DFT results

* BaVO2H in P4/mmm: N12 net moment per formula unit 0.00 μB
* monoclinic Sn(OH)Br in C2/m: r²SCAN+rVV10 total magnetic moment per formula unit 0.00 μB
* tetragonal europium indium silicide (EuIn<sub>2</sub>Si<sub>2</sub>) in P4mm: WC (remark: another spin order may be lower) net magnetic moment 6.86 μB/formula unit
* trigonal scandium tantalum oxide (ScTa<sub>2</sub>O<sub>6</sub>) in P321: r²SCAN magnetic moment 0.95 μB/formula unit
* ScNiBO4 in Pmc21: PBE+U total magnetic moment 0.00 μB/formula unit
* tetragonal manganese monoxide in P4<sub>2</sub>/mnm: r²SCAN+U+rVV10 net magnetic moment 0.00 μB per formula unit
* orthorhombic TbBS<sub>3</sub> in Pna2<sub>1</sub>: GGA-PBE (remark: 4f moments left out) net magnetic moment 0.00 μB/formula unit
* LN-type zinc metatitanate: HSEsol total magnetic moment 0.00 μB/formula unit